r2SCAN meta-GGA run on Pb₂VO₂F₅ (space group P-1, #2) finished: largest ωLO among the polar modes = 953 cm-1